According to r²SCAN+rVV10, PbIn6I10 (P-31c, #163) has a net moment of 0.0 μB per atom. At the r²SCAN+rVV10 level, indium arsenate (Cmcm, #63) shows a net moment of 0.0 μB per atom. According to r²SCAN+rVV10, Sr(OH)Cl·2H2O (Cm, #8) has a calculated least direct gap of 5.25 eV. At the r²SCAN+rVV10 level, CsTa2O5F (Imma) shows a calculated band gap of 3.4 eV. According to r2SCAN, Mn3Ge (I4mm, #107) has a shear modulus of 62 GPa. According to r2SCAN, MgAl2Ge2O8 (Cmce) has an electronic permittivity by r2SCAN of 3.24. At the PW91 level, ordered Mg0.5Zn0.5O (P-4m2, #115) (-0.8% biaxial strain in the (100) plane) shows a mean electron mass of 0.26 electron masses. At the PBE level, a sheet of MoSeTe (+2.4% biaxial strain in its plane) shows a calculated smallest direct gap of 0.961 eV. At the r²SCAN+rVV10 level, Li2V3F8 (F222, #22) shows a largest atomic moment of 2.22 μB, a magnetisation of 0.00 T and a lead of parallel spins over the best other order of -94 meV per magnetic atom. According to SevenNet-l3i5+D3(BJ) (machine-learned potential), an isolated sheet of 3R-molybdenum diselenide (2 layers) has a cleavage energy of 0.6 J/m². At the r2SCAN level, CdGaAlTe4 (I-4, #82) shows a density of 5.23 g/cm³, an energy above competing phases of 19 meV/atom and a cohesive energy of 2.88 eV/atom. According to vdW-DF-C09, lanthanum scandate (P-6m2, #187) has a hole mass (harmonic mean over directions) of 1.473 m_e, a shear modulus (Hill average) of 35.14 GPa, a Young's modulus (Hill average) of 95.66 GPa, an elastic constant C11 of 151.6 GPa and an elastic constant C12 of 106.2 GPa. At the r²SCANh level, NaCa2Ta3O10 (I-4m2, #119) shows a calculated band gap of 3.5 eV. According to rev-vdW-DF2, a sheet of 3R-NbS2 (R3m) (5 layers) has a cleavage energy of 0.5 J/m². At the PBE+D3(BJ) level, an isolated sheet of HfZrS2Se2 (C2/m, #12) (2 layers) shows a cleavage energy of 0.4 J/m². According to r2SCAN, CaTmNiGe3 (Cmmm) has a density of 6.79 g/cm³, an energy above competing phases of 28 meV/atom and a states at Fermi level of 0.33 per eV per atom.